Sr2(CO3)(SeO3) [Pm, #6] was studied in DFT-PBEsol, where its net magnetic moment per formula unit equals 0.00 μB.